Q: What does DFT-PBEsol give for orthorhombic La2LuNbO7 (Ama2)?
A: The volume of the unit cell is 605.0 Å³, the number of atoms in the cell is 44 and the volume per atom is 13.75 Å³.

Q: What does DFT-r2SCAN give for tetragonal Ta2Sn (I4/mmm)?
A: The unit cell volume (6 atoms) is 113.8 Å³.

Task: estimate the PET-OMat-S (machine-learned potential) result for scheelite-type BaWO4 (I41/a).
Answer: unit cell volume 424.3 Å³, number of formula units Z 4 and volume per atom 17.68 Å³

Q: What does DFT-r2SCAN give for Y2Mg3Sb4 (P-3m1)?
A: The unit cell volume is 529.2 Å³ and the number of atoms in the cell is 18.

Task: estimate the DFT-r2SCAN result for tetragonal BiPO4 (I41/amd).
Answer: unit cell volume 313.9 Å³ and number of formula units Z 4

Q: What does SevenNet-l3i5 (machine-learned potential) give for SrPbZnReO6 (I-4)?
A: The conventional cell volume (Z = 2) is 260.3 Å³.

Task: estimate the r²SCAN+D3(BJ) result for gray As (R-3m).
Answer: unit-cell volume (hexagonal axes, 6 atoms) 129.6 Å³

Q: What does PET-OMat-S (machine-learned potential) give for tetragonal SrZrCu2 (P4/mmm)?
A: The unit cell volume (4 atoms) is 85.68 Å³.

Q: What does DFT-r2SCAN give for orthorhombic Sc3Ni2Ge3 (Cmcm)?
A: The conventional cell volume is 524.8 Å³ and the number of atoms in the cell is 32.

Q: What does PET-MAD-S 1.6 (machine-learned potential) give for trigonal CuAlSe2 (P3m1)?
A: The unit cell volume is 87.52 Å³ and the number of formula units Z is 1.

Q: What does DFT-r2SCAN give for monoclinic Ga2O3?
A: The cell volume is 211.9 Å³, the number of atoms in the cell is 20 and the volume per atom is 10.59 Å³.

Q: What does mBEEF give for cubic CaPb3 (Pm-3m)?
A: The cell volume V is 118.2 Å³, the number of formula units Z is 1 and the volume per atom is 29.55 Å³.